Simulation summary

1. Y3Sc3Al2N8 [R3m]: HSE06 cell volume V (hexagonal axes, 48 atoms) 562.0 Å³
2. Li2H4TeO6 [C2/m]: optB88-vdW cell volume V 222.0 Å³, number of atoms in the cell 26, volume per atom 8.540 Å³
3. ZnNi2In [P4/mmm]: LDA cell volume V (Z = 1) 51.36 Å³, volume per atom 12.84 Å³
4. AgPb5Cl12 [C2/m]: r²SCAN+rVV10 cell volume V (Z = 2) 1057 Å³, volume per atom 29.36 Å³
5. AgAuTe2 [P3m1]: OFR2 cell volume V 117.5 Å³, number of formula units Z 1
6. silicon(IV) sulfide (SiS2) [C2/c]: r2SCAN cell volume V 1045 Å³, number of atoms in the cell 48, volume per atom 21.77 Å³
7. LiRu4ZnP4 [P4/mmm]: r2SCAN cell volume V (10 atoms) 145.3 Å³
8. Ag8SbP2 [C2/m]: PBEsol cell volume V 396.9 Å³, number of formula units Z 2